Simulation summary

CaLa2VO6 (space group P21/c) was studied in r2SCAN+U, where its rms displacement at 298 K (Ca, a) equals 0.070 Å, its rms displacement at 298 K (Ca, b) equals 0.072 Å, its rms displacement at 298 K (Ca, c) equals 0.073 Å, its rms displacement at 298 K (La, a) equals 0.077 Å, its rms displacement at 298 K (La, b) equals 0.077 Å and its rms displacement at 298 K (La, c) equals 0.079 Å.
CrVO4-type vanadium(III) orthophosphate (space group Cmcm) was studied in PBEsol+U, where its highest polar longitudinal frequency equals 1143 cm-1.